WNbSr2O5N in Pmmm, wavelength: 633, thickness: 10
functional: r2SCAN
polarization-dependent reflectance difference (633 nm): 6 points

Y3LiNaTe2Se3 in R3m
functional: r2SCAN+rVV10
polarization-dependent reflectance difference (633 nm): 24 points

Tl2NbS2 in P63/mmc
functional: r2SCAN
polarization-dependent reflectance difference (633 nm): 42 points